According to r²SCAN+rVV10 with HSE06 band edges, single-layer Bi2Se3 contacted by Sn(101) (remark: this method failed a lab check: a barrier's change between two contacts, against spectra) has a hole barrier of 1.708 eV.
According to r2SCAN, columbite-type ZnV2O6 has a percent change of axes for 1 percent of volume (a) of 0.31, a percent change of axes for 1 percent of volume (b) of 0.48 and a percent change of axes for 1 percent of volume (c) of 0.22.
According to vdW-DF2, NbN (Fm-3m) (at 1.5 GPa) has a mean Fermi velocity of 7.675 10⁵ m/s and an enthalpy relative to the P63/mmc structure of 2.26 meV/atom.
According to r²SCAN+SOC, La6CrO12 (R-3) (remark: The undoped crystal's own electrons and holes change the coefficient by 10 μV/K or more up to 10¹⁹ per cm³ at 900 K, and the second set's often at heavier doping and lower temperature too. Those values hang on the gap, and on giving electrons and holes the same relaxation time. r2SCAN usually makes a gap too narrow. HSE06 gives these bands a gap of 2.03 eV; The holes are so heavy that they may hop rather than move in bands, which the calculation assumes) has a undoped Seebeck coefficient with scattering by density of states (600 K) of 757 μV/K and a undoped Seebeck coefficient with scattering by density of states (900 K) of 548 μV/K.
According to r2SCAN, SrGa4Sn4 (#137) has a field gradient Vzz (Sr) of 2.45 ×10²¹ V/m², a field gradient's asymmetry (Sr) of 0.00, a quadrupole coupling size (Sr) of 18.1 MHz, a highest NQR line (Sr) of 3.01 MHz, a field gradient Vzz (Ga) of 3.20 ×10²¹ V/m² and a field gradient's asymmetry (Ga) of 0.84.
At the r2SCAN level, Sc4Bi2O (#139) (remark: metallic, and in good metals electrons carry most of the heat) shows a bulk over shear modulus of 2.03, a longitudinal sound speed of 4.39 km/s, a transverse sound speed of 2.39 km/s, a mean sound speed of 2.67 km/s, a Debye temperature of 288 K and a minimum lattice thermal conductivity of 0.67 W/(m K).
At the r²SCAN+rVV10 level, Y6Sb2AsSe3 (#12) shows an electrons per atom (filled shells, Y 4d) of 2.1, an electrons per atom (filled shells, Sb 5s) of 1.5, a band centre from the Fermi level (filled shells, Sb 5s) of -9.97 eV, an electrons per atom (filled shells, Sb 5p) of 3.9, a band centre from the Fermi level (filled shells, Sb 5p) of -2.98 eV and an electrons per atom (filled shells, As 4s) of 1.5.
At the r2SCAN level, TaNb2Ru5 (#55) shows a plasma frequency of 3.34 eV, a rms Fermi velocity of 4.43 ×10⁵ m/s, a resistivity times mean free path of 20.9 ×10⁻¹⁶ Ω m², a lowest plasma frequency of 2.64 eV, a highest plasma frequency of 3.83 eV and a resistivity times mean free path along best axis of 16.1 ×10⁻¹⁶ Ω m².
Measurements on PdS2 (Pbca) find a formation enthalpy of -81.2 kJ/mol (298 K). At the r2SCAN level, orthorhombic PdS2 shows an energy of formation of -0.35 eV per atom.
At the r2SCAN level, Ti3TaCo2 (#123) shows a shear modulus of 73.2 GPa, a Young's modulus of 190 GPa, a Poisson ratio of 0.30, a density of 8.30 g/cm³, a hydrostatic bulk modulus of 159 GPa and a universal anisotropy index of 0.47.
According to r2SCAN, BaNi4Sb2 (#166) has a colour CIELAB (L*) of 71, a colour CIELAB (a*) of 7, a colour CIELAB (b*) of 7 and a colour CIELAB (C*) of 10.
At the PBEsol+DMFT level, Cs2KVCl6 (#225) shows a largest lasting moment of a d shell in the paramagnet of 2.019 μB and a largest instantaneous moment of a d shell of 2.231 μB.
According to r2SCAN, Na2MnVSe4 (#10) has a states at the Fermi level per eV per atom of its element (Mn 3d) of 0.23, a states at the Fermi level per eV per atom of its element (V 3d) of 1.26 and a states at the Fermi level per eV per atom of its element (Se 4p) of 0.29.
At the r²SCAN+rVV10 with HSE06 band edges level, a vertical ZrS2/MoS2 heterostructure of monolayers shows an electron barrier from the lower sheet into the upper of -0.825 eV.
According to PBEsol0, Zr2PbGeS6Se2 (Cm) (at 1.5 GPa) has a calculated smallest direct gap of 1.826 eV.
At the r²SCAN+U level, Sr2Pb2EuCu3O8 (#123) shows a nearest neighbours (Cu–O) of 1.86 Å, a nearest neighbours (Pb–O) of 2.15 Å, a nearest neighbours (Eu–O) of 2.43 Å and a nearest neighbours (Sr–O) of 2.57 Å.